Simulation summary

When KAg4F4 (Cmmm) is calculated with DFT-r2SCAN, the magnetic moment is 0.00 μB/formula unit.